{"formula": "hexagonal Be3EuO4", "sg": "P-62c", "xc": "r²SCAN", "energy above hull [meV/atom]": 25, "cohesive energy [eV/atom]": 6.08, "density [g/cm³]": 5.00}